{"compound": "Cu3SiO4", "space_group": "P4/n", "method": "r2SCAN+U+rVV10", "total magnetic moment [μB/formula unit]": 0.00}